Calculated properties

Zr2TiO3 (P-62m) by r2SCAN => conventional cell volume 73.02 Å³, number of formula units Z 1
monoclinic Be2 P3 Sb1 Sn2 (C2, no. 5) by r2SCAN => conventional cell volume 347.5 Å³, number of formula units Z 2
cubic Cu7 Ir1 (Fm-3m, no. 225) by r2SCAN => conventional cell volume (32 atoms) 381.1 Å³
orthorhombic Al1 La1 Zn1 (Imma, no. 74) by r²SCAN+rVV10 => conventional cell volume 255.4 Å³, number of atoms in the cell 12
orthorhombic Ca1 Ga2 S2 Se2 (Cccm, no. 66) by PBEsol => conventional cell volume (28 atoms) 641.9 Å³
monoclinic O7 Ti3 Zn1 (Cc, no. 9) by HSEsol => conventional cell volume (Z = 4) 437.4 Å³, volume per atom 9.940 Å³
monoclinic In1 Pd2 Pt8 (C2/m, no. 12) by r2SCAN => conventional cell volume (22 atoms) 341.9 Å³
tetragonal Cu1 Mo2 Ru1 (P4mm, no. 99) by PET-OMat-S (machine-learned potential) => conventional cell volume (Z = 1) 57.66 Å³